DFT results

* half-Heusler ScNiSb (F-43m): r2SCAN meta-GGA conventional cell volume (12 atoms) 224.4 Å³
* chalcopyrite silver gallium selenide (I-42d): DFT (PBE) conventional cell volume 411.9 Å³, number of formula units Z 4
* GeTi3O8 (C2): DFT (PBEsol) conventional cell volume (24 atoms) 560.5 Å³
* NaCl-type terbium nitride: MS2 conventional cell volume (Z = 4) 117.4 Å³
* Mn7InN2 (P4/mmm): MACE-MPA-0 (machine-learned potential) conventional cell volume (Z = 1) 114.1 Å³
* KTlF4 (I41/a): r2SCAN meta-GGA conventional cell volume 377.5 Å³, number of formula units Z 4, volume per atom 15.73 Å³
* Ti4Sr4O11 (Amm2): r2SCAN meta-GGA conventional cell volume (Z = 2) 479.6 Å³, volume per atom 12.62 Å³
* corderoite (Hg3S2Cl2) (I2_13): HSE06 hybrid DFT conventional cell volume (28 atoms) 758.8 Å³, volume per atom 27.10 Å³
* ordered Si0.5Sn0.5 (Fmmm): DFT (PBEsol) conventional cell volume (16 atoms) 450.3 Å³
* Sn2Al3RhY3 (P-62m): MS2 conventional cell volume (9 atoms) 193.9 Å³
* BiIn2SbS4 (P2/m): r2SCAN meta-GGA conventional cell volume 202.7 Å³, number of formula units Z 1
* Mn3Si2 (R-3m): PET-OMat-S (machine-learned potential) conventional cell volume (hexagonal axes) 384.1 Å³, number of atoms in the cell 30